Simulation summary

MnMgCl4 [P2/m] | rev-vdW-DF2 | net moment: 0.8 μB per atom
CsICl3 [I4/mmm] | hybrid DFT (HSE06) | theoretical band gap: 2.4 eV